Q: What does PBE give for rhombohedral Nb2LiNaO6 in R3?
A: The unit cell volume (hexagonal axes, 30 atoms) is 354.1 Å³.

Task: estimate the PBE+U result for Ni2Zn2Nb2O9 in P-3c1.
Answer: unit cell volume (30 atoms) 337.8 Å³ and volume per atom 11.26 Å³